DFT results

We ran r2SCAN+rVV10 on tungsten sulfoselenide (P-3m1) and found that its nearest neighbours (W–S) is 2.42 Å and its nearest neighbours (W–Se) is 2.52 Å.
When CuTlLiBr4 (P-1) is calculated with r2SCAN+U+rVV10, the nearest neighbours (Cu–Br) is 2.37 Å, the nearest neighbours (Li–Br) is 2.58 Å and the nearest neighbours (Tl–Br) is 3.32 Å.
We ran r2SCAN+U on perovskite VMnO3 and found that its nearest neighbours (V–O) is 1.85 Å and its nearest neighbours (Mn–O) is 2.09 Å.
When AuTi6Sb2 (P-62m) is calculated with DFT-r2SCAN, the nearest neighbours (Ti–Au) is 2.58 Å and the nearest neighbours (Ti–Sb) is 2.77 Å.
We ran r2SCAN+U on Fe3V2SbP6O24 (R3) and found that its nearest neighbours (P–O) is 1.50 Å, its nearest neighbours (Fe–O) is 1.93 Å, its nearest neighbours (Sb–O) is 1.93 Å and its nearest neighbours (V–O) is 2.14 Å.
We ran DFT-r2SCAN on Zn3BaRb2F12 (R-3m) and found that its nearest neighbours (Zn–F) is 1.87 Å, its nearest neighbours (Ba–F) is 2.69 Å and its nearest neighbours (Rb–F) is 2.74 Å.
We ran DFT-r2SCAN on Y6NiRu5 (Cmmm) and found that its nearest neighbours (Y–Ru) is 2.92 Å and its nearest neighbours (Y–Ni) is 2.94 Å.
We ran DFT-r2SCAN on NiY2Ca (P4/mmm) and found that its nearest neighbours (Y–Ni) is 2.91 Å and its nearest neighbours (Ca–Ca) is 3.45 Å.
When Ru6Ta2B (Fm-3m) is calculated with DFT-r2SCAN, the nearest neighbours (Ru–B) is 2.05 Å and the nearest neighbours (Ta–Ru) is 2.79 Å.
We ran DFT-r2SCAN on Sn4Mn6ScGe2 (Amm2) and found that its nearest neighbours (Mn–Ge) is 2.57 Å, its nearest neighbours (Mn–Sn) is 2.77 Å and its nearest neighbours (Sc–Sn) is 2.89 Å.
When Bi2Ba2O7 (Imma) is calculated with DFT-r2SCAN, the nearest neighbours (Bi–O) is 2.03 Å and the nearest neighbours (Ba–O) is 2.54 Å.
We ran DFT-r2SCAN on Tl2Mg6Ba (P4/mmm) and found that its nearest neighbours (Mg–Tl) is 2.92 Å, its nearest neighbours (Mg–Mg) is 3.16 Å and its nearest neighbours (Ba–Tl) is 3.74 Å.
When Ir2SrBa3O9 (C2/c) is calculated with DFT-r2SCAN, the nearest neighbours (Ir–O) is 1.91 Å, the nearest neighbours (Sr–O) is 2.36 Å and the nearest neighbours (Ba–O) is 2.69 Å.
When Cs4SrCl6 (R-3c) is calculated with r2SCAN+rVV10, the nearest neighbours (Sr–Cl) is 2.87 Å and the nearest neighbours (Cs–Cl) is 3.41 Å.
When MgScO(BO3) (Pnma) is calculated with DFT-r2SCAN, the nearest neighbours (B–O) is 1.37 Å, the nearest neighbours (Mg–O) is 2.01 Å and the nearest neighbours (Sc–O) is 2.02 Å.
When C6H10CuN8O6 (P-1) is calculated with r2SCAN+rVV10, the nearest neighbours (N–H) is 1.02 Å, the nearest neighbours (C–O) is 1.23 Å, the nearest neighbours (C–N) is 1.35 Å and the nearest neighbours (Cu–N) is 1.98 Å.
When Al3Pd2La (P6/mmm) is calculated with DFT-r2SCAN, the nearest neighbours (Pd–Al) is 2.66 Å and the nearest neighbours (La–Pd) is 3.17 Å.
When N3H12O7P (R3c) is calculated with r2SCAN+rVV10, the nearest neighbours (H–O) is 1.03 Å, the nearest neighbours (N–H) is 1.03 Å and the nearest neighbours (P–O) is 1.54 Å.
We ran DFT-r2SCAN on Zn5Cu6Mn (Immm) and found that its nearest neighbours (Cu–Zn) is 2.51 Å and its nearest neighbours (Mn–Cu) is 2.57 Å.
When HfTa3Ga2 (Fmm2) is calculated with DFT-r2SCAN, the nearest neighbours (Ga–Ga) is 2.57 Å, the nearest neighbours (Ta–Ga) is 2.71 Å and the nearest neighbours (Hf–Ga) is 2.74 Å.
We ran r2SCAN+rVV10 on AuLaSrSeS2 (Cmcm) and found that its nearest neighbours (Au–S) is 2.49 Å, its nearest neighbours (Au–Se) is 2.68 Å, its nearest neighbours (La–S) is 2.92 Å and its nearest neighbours (Sr–Se) is 3.08 Å.
We ran DFT-r2SCAN on Cd3Li (P63/mmc) and found that its nearest neighbours (Li–Cd) is 2.98 Å.
We ran r2SCAN+rVV10 on C28H8F10S4 (P-1) and found that its nearest neighbours (C–H) is 1.08 Å, its nearest neighbours (C–F) is 1.33 Å, its nearest neighbours (C–C) is 1.38 Å and its nearest neighbours (C–S) is 1.72 Å.
We ran DFT-r2SCAN on HgCa2O2Cl2 (C2/m) and found that its nearest neighbours (Hg–O) is 2.01 Å, its nearest neighbours (Ca–O) is 2.29 Å and its nearest neighbours (Ca–Cl) is 2.81 Å.
When Pd8P (I4/mmm) is calculated with DFT-r2SCAN, the nearest neighbours (Pd–P) is 2.63 Å and the nearest neighbours (Pd–Pd) is 2.66 Å.
When C8H19N2O2PS2 (P-1) is calculated with r2SCAN+rVV10, the nearest neighbours (P–S) is 1.92 Å.
We ran DFT-r2SCAN on V5Nb5Si6 (Pm) and found that its nearest neighbours (V–V) is 2.47 Å, its nearest neighbours (V–Si) is 2.50 Å and its nearest neighbours (Nb–Si) is 2.55 Å.
We ran DFT-r2SCAN on MnRhCuGa (F-43m) and found that its nearest neighbours (Mn–Cu) is 2.59 Å, its nearest neighbours (Mn–Rh) is 2.59 Å and its nearest neighbours (Rh–Ga) is 2.59 Å.
We ran DFT-r2SCAN on GaAuS2 (Pc) and found that its nearest neighbours (Ga–S) is 2.24 Å and its nearest neighbours (Au–S) is 2.31 Å.
We ran DFT-r2SCAN on ZnNi2O5 (C2/m) and found that its nearest neighbours (O–O) is 1.36 Å, its nearest neighbours (Zn–O) is 1.87 Å and its nearest neighbours (Ni–O) is 1.88 Å.
When Bi2SnZn (I-42d) is calculated with r2SCAN+rVV10, the nearest neighbours (Zn–Bi) is 2.71 Å and the nearest neighbours (Sn–Bi) is 2.92 Å.
When C5H4CuN2O4 (P21/c) is calculated with r2SCAN+rVV10, the nearest neighbours (N–H) is 1.03 Å, the nearest neighbours (C–H) is 1.08 Å, the nearest neighbours (C–O) is 1.24 Å, the nearest neighbours (C–N) is 1.33 Å and the nearest neighbours (Cu–N) is 1.94 Å.